Simulation summary

r²SCAN run on scandium oxide (Sc2O3) [R-3c, No. 167] finished: specific heat at constant volume at 298 K = 0.689 J/g·K
r²SCAN+rVV10 run on actinium bromide (AcBr3) [P63/m, No. 176] finished: specific heat at constant volume at 298 K = 0.209 J/g·K